YPdPt4 in F-43m by r²SCAN → volume-normalized absorption cross section of a small nanosphere in water (400–700 nm) 14 μm²/μm³, volume-normalized absorption cross section of a small nanosphere in water (700–1350 nm) 4.2 μm²/μm³
Y2ScZrAs4 in P2/m by r²SCAN → volume-normalized absorption cross section of a small nanosphere in water (400–700 nm) 12 μm²/μm³, volume-normalized absorption cross section of a small nanosphere in water (700–1350 nm) 7.4 μm²/μm³
MnCoNiZn in F-43m by r²SCAN → volume-normalized absorption cross section of a small nanosphere in water (400–700 nm) 14 μm²/μm³, volume-normalized absorption cross section of a small nanosphere in water (700–1350 nm) 5.9 μm²/μm³
Y2Pt2Al in C2/c by r²SCAN → volume-normalized absorption cross section of a small nanosphere in water (400–700 nm) 24 μm²/μm³, volume-normalized absorption cross section of a small nanosphere in water (700–1350 nm) 5.1 μm²/μm³
CoPd3 in P4/mmm by r²SCAN → volume-normalized absorption cross section of a small nanosphere in water (400–700 nm) 15 μm²/μm³, volume-normalized absorption cross section of a small nanosphere in water (700–1350 nm) 3.1 μm²/μm³
ScZnAl in P-6m2 by r²SCAN → volume-normalized absorption cross section of a small nanosphere in water (400–700 nm) 18 μm²/μm³, volume-normalized absorption cross section of a small nanosphere in water (700–1350 nm) 6.2 μm²/μm³
Ta2P5 in Pnma by r²SCAN → volume-normalized absorption cross section of a small nanosphere in water (400–700 nm) 7.8 μm²/μm³, volume-normalized absorption cross section of a small nanosphere in water (700–1350 nm) 4.2 μm²/μm³
CsPdSe in C2/m by r²SCAN+rVV10 → volume-normalized absorption cross section of a small nanosphere in water (400–700 nm) 11 μm²/μm³, volume-normalized absorption cross section of a small nanosphere in water (700–1350 nm) 9.5 μm²/μm³
YCo2Al9 in P6/mmm by r²SCAN → volume-normalized absorption cross section of a small nanosphere in water (400–700 nm) 11 μm²/μm³, volume-normalized absorption cross section of a small nanosphere in water (700–1350 nm) 2.9 μm²/μm³
YNb2Si2 in I4/mmm by r²SCAN → volume-normalized absorption cross section of a small nanosphere in water (400–700 nm) 12 μm²/μm³, volume-normalized absorption cross section of a small nanosphere in water (700–1350 nm) 4.5 μm²/μm³
Ti2CAs in P63/mmc by r²SCAN → volume-normalized absorption cross section of a small nanosphere in water (400–700 nm) 13 μm²/μm³, volume-normalized absorption cross section of a small nanosphere in water (700–1350 nm) 6.0 μm²/μm³
Ti2GaSb3 in P-4m2 by r²SCAN → volume-normalized absorption cross section of a small nanosphere in water (400–700 nm) 7.3 μm²/μm³, volume-normalized absorption cross section of a small nanosphere in water (700–1350 nm) 4.3 μm²/μm³